First-principles data

According to r2SCAN+rVV10, amorphous B45Si32N23 at 2.459 g/cm³ (remark: a learned potential made the glass; the alloy has partly unmixed) has a pressure of -0.1 GPa.